DFT results

Within r2SCAN, GaAl$_2$P$_2$As in P3m1, no. 156 is found to have a volume of the conventional unit cell of 127.2 Å³, a number of atoms in the cell of 6 and a volume per atom of 21.19 Å³.
NbAsP in Cm, no. 8 was studied in SevenNet-0 (machine-learned potential), where its volume of the conventional unit cell (24 atoms) equals 423.4 Å³.
ordered Mg$_{0.5}$Cd$_{0.5}$SnSb$_2$ in I$\bar{4}$, no. 82 was studied in PET-OMat-S (machine-learned potential), where its volume of the conventional unit cell (16 atoms) equals 577.5 Å³ and its volume per atom equals 36.09 Å³.
SbTaP2I2 in P-6m2, no. 187 was studied in PBE+D3(BJ), where its conventional cell volume (6 atoms) equals 159.1 Å³.
Within r2SCAN, layered perovskite Sr2RuO4 in I4/mmm is found to have a cell volume of 190.7 Å³ and a number of formula units Z of 2.
Within vdW-DF-C09, MnCoAlSi in F$\bar{4}$3m, no. 216 is found to have a unit cell volume of 177.1 Å³ and a number of atoms in the cell of 16.
LaYBi in P4/nmm, no. 129 was studied in HISS, where its volume of the unit cell (Z = 2) equals 195.2 Å³.
PtTeCl in P-1 was studied in r2SCAN+D4, where its unit-cell volume (6 atoms) equals 155.8 Å³.
Within rVV10, CsCl-type TlI is found to have a cell volume V of 76.26 Å³, a number of atoms in the cell of 2 and a volume per atom of 38.13 Å³.
Within PBEsol, MgAgSb in F-43m is found to have a cell volume of 271.3 Å³ and a number of formula units Z of 4.
Within r2SCAN, Co$_2$B in I4/mcm, no. 140 is found to have a unit cell volume (12 atoms) of 103.2 Å³.
Within MACE-MPA-0+D3(BJ) (machine-learned potential), MgZnGeO$_4$ in Cm, no. 8 is found to have a unit cell volume of 159.7 Å³, a number of formula units Z of 2 and a volume per atom of 11.41 Å³.
Within PBEsol, ordered In$_{0.8}$Al$_{0.2}$Sb$_{0.6}$P$_{0.4}$ in Cm, no. 8 is found to have a conventional cell volume of 589.0 Å³, a number of atoms in the cell of 20 and a volume per atom of 29.45 Å³.
Within r2SCAN, HfFeGe in I4/mmm, no. 139 is found to have a unit cell volume of 190.9 Å³ and a number of formula units Z of 4.
LaGaSe2 in Pmc21 was studied in HSE06+D3, where its unit cell volume (8 atoms) equals 187.4 Å³.
CoTi$_3$Cu$_4$ in P4mm, no. 99 was studied in MACE-MPA-0 (machine-learned potential), where its unit cell volume (8 atoms) equals 107.3 Å³.